TlCuHfTe$_{3}$ (Cmmm) by r²SCAN+rVV10 → shear modulus 16 GPa, E-modulus 43 GPa
BePdF$_{6}$ (P$\bar{1}$) by r²SCAN+rVV10 → shear modulus 23 GPa, E-modulus 55 GPa
LuIn11P12S48 (P2), no spin by r²SCAN+rVV10 → shear modulus 12.5 GPa, E-modulus 32.4 GPa
La$_{3}$CuGe$_{2}$ (Pnma) by r2SCAN → shear modulus 35 GPa, E-modulus 88 GPa
Hg2OCl (C2/c) by r²SCAN+rVV10 → shear modulus 18 GPa, E-modulus 50 GPa
Ta4V3W6Al3 (Pmm2) by r2SCAN → shear modulus 109 GPa, E-modulus 282 GPa
Th2ReOs3 (Cmcm) by r2SCAN → shear modulus 50.4 GPa, E-modulus 140 GPa
V$_{2}$OSe$_{2}$ (I4/mmm) by r²SCAN+rVV10 → shear modulus 37 GPa, E-modulus 88 GPa
Tb$_{2}$TiB$_{6}$ (P6/mmm) by PBE → shear modulus 177 GPa, E-modulus 403 GPa
Zr$_{6}$CuIn$_{2}$ (P$\bar{6}$2m) by r2SCAN → shear modulus 50.9 GPa, E-modulus 132 GPa
Ag$_{2}$HgBr$_{4}$ (Fd$\bar{3}$m) by r²SCAN+rVV10 → shear modulus 4 GPa, E-modulus 10 GPa
MgAu$_{4}$ (I4/m) by PBE → shear modulus 28.7 GPa, E-modulus 80 GPa
Rh$_{5}$Be$_{3}$Zn$_{2}$ (P4/mmm) by r2SCAN → shear modulus 93 GPa, E-modulus 242 GPa
BaHfSe$_{3}$ (Pnma) by r2SCAN → shear modulus 33 GPa, E-modulus 84 GPa
ScMgB (P$\bar{3}$m1) by r2SCAN → shear modulus 58 GPa, E-modulus 138 GPa
Mn$_{3}$Si (Pm$\bar{3}$n), spin-restricted by r2SCAN → shear modulus 120 GPa, E-modulus 316 GPa
CoAuO$_{2}$ (P6$_{3}$/mmc) by r²SCAN+U → shear modulus 77 GPa, E-modulus 206 GPa
LuOBr (R$\bar{3}$m) by r²SCAN+rVV10 → shear modulus 23 GPa, E-modulus 59 GPa
Pb$_{2}$IBrF$_{2}$ (P4mm) by r²SCAN+rVV10 → shear modulus 17 GPa, E-modulus 44 GPa
alumotantite (AlTaO$_{4}$) by r2SCAN → shear modulus 143.1 GPa, E-modulus 363 GPa
KNi$_{2}$AlO$_{6}$ (P1) by r²SCAN+rVV10 → shear modulus 42.2 GPa, E-modulus 107 GPa
Li$_{2}$SiTeO$_{6}$ (P$\bar{3}$1c) by r²SCAN+rVV10 → shear modulus 60 GPa, E-modulus 153 GPa
Na$_{2}$LiNbO$_{4}$ (P2$_{1}$) by r2SCAN → shear modulus 17.4 GPa
hexagonal NiSe (P6$_{3}$/mmc), spin-restricted by r2SCAN → shear modulus 23 GPa, E-modulus 64 GPa
gamma-MoNi$_{3}$ by PBE → shear modulus 90.9 GPa, E-modulus 241 GPa
CrB-type CaSi by r2SCAN → shear modulus 42 GPa, E-modulus 101 GPa
MnAs$_{2}$O$_{6}$ (P$\bar{3}$1m) by r²SCAN+U → shear modulus 76.1 GPa, E-modulus 196 GPa
GdCuSi (P63/mmc) by r2SCAN → shear modulus 45 GPa
Rh4Pt4Sb (Cmmm) by r2SCAN → shear modulus 85.6 GPa, E-modulus 228 GPa
Re6SiB2 (Pbcn) by r2SCAN → shear modulus 118 GPa, E-modulus 321 GPa
CrBe2C2 (P63/mmc), no spin by r2SCAN → shear modulus 218 GPa, E-modulus 512 GPa
infinite-layer CaCuO$_{2}$ by r²SCAN+rVV10 → shear modulus 78.3 GPa, E-modulus 199 GPa